First-principles data

| Compound | Space group | Case | Method | Remark | Result |
|---|---|---|---|---|---|
| Ba2HfSnS6 (barium hafnium tin sulfide) | #31 | - | SevenNet-l3i5 (machine-learned potential) | - | formation energy -1.46 eV/atom |
| Hf7ZrO16 (hafnium zirconium oxide) | #2 | F_O, site 2i at 0.24 0.95 0.36 | r2SCAN with HSE06 band edges | further charges may be stable | unpaired electrons (charge +1) 0.00; unpaired electrons (charge 0) 1 |
| intermetallic Ba2AuAl7 | #115 | - | DFT-r2SCAN | - | field gradient Vzz (Ba) -2.18 ×10²¹ V/m²; field gradient's asymmetry (Ba) 0.54; quadrupole coupling size (Ba) 12.4 MHz; highest NQR line (Ba) 6.52 MHz |
| intermetallic Y2NiRh3Ga4 | #115 | - | DFT-r2SCAN | - | mean Bader charge (Y) 1.80 e; mean Bader charge (Ni) -0.42 e; mean Bader charge (Rh) -1.23 e; mean Bader charge (Ga) 0.13 e |
| intermetallic La5NiSn2 | #55 | - | DFT-r2SCAN | - | nearest neighbours (La–Ni) 2.87 Å; nearest neighbours (La–Sn) 3.29 Å |
| Ba6FIn2N | #225 | - | r2SCAN+rVV10 | - | field gradient Vzz (Ba) -8.97 ×10²¹ V/m²; field gradient's asymmetry (Ba) 0.00; quadrupole coupling size (Ba) 51.2 MHz; highest NQR line (Ba) 25.6 MHz; field gradient Vzz (In) 0.00 ×10²¹ V/m²; field gradient Vzz (N) 0.00 ×10²¹ V/m² |
| Ge2O8TaY | #119 | - | DFT-PBEsol | - | lowest optical phonon at the zone centre (negative if imaginary) 81.17 cm⁻¹; mean electronic relative permittivity 4.521; long-wavelength refractive index (mean over directions) 2.126; birefringence (extraordinary less ordinary index) 0.146 |
| La2Ni4AlSi (lanthanum nickel aluminum silicide) | #164 | - | DFT-r2SCAN | - | interband ε2 (0.5 eV) 61; interband ε2 (0.75 eV) 31; interband ε2 (1 eV) 21; interband ε2 (1.25 eV) 18; interband ε2 (1.5 eV) 20; interband ε2 (2 eV) 15 |